Calculated properties

We ran r2SCAN meta-GGA on InAl5N4Sb2 in R3 and found that its volume of the unit cell (hexagonal axes, 36 atoms) is 637.9 Å³.

We ran r2SCAN meta-GGA on Ni3 Ru1 Si4 in #6 and found that its volume of the conventional unit cell (8 atoms) is 98.56 Å³.

When S2 Sb9 Se4 in #2 is calculated with r2SCAN meta-GGA, the cell volume V (15 atoms) is 435.3 Å³.

When In5 N2 P1 Sb2 in #12 is calculated with HISS (remark: doubtful: it relaxed to a cell whose proportions differ from the given one's by over 8%), the cell volume V (20 atoms) is 398.8 Å³.

We ran DFT (PBE) on S7 Se1 Zr4 in #160 and found that its unit cell volume (hexagonal axes) is 875.1 Å³ and its number of atoms in the cell is 36.

When zinc-blende ZnSe in F-43m is calculated with DFT (PBEsol), the volume of the conventional unit cell is 178.4 Å³ and the number of atoms in the cell is 8.

When Be2 Li8 O7 Rb2 in #8 is calculated with DFT (PBE), the unit cell volume (38 atoms) is 437.0 Å³.

When CsTaI6 in C2/m is calculated with HSE06 hybrid DFT, the volume of the conventional unit cell (Z = 2) is 825.2 Å³.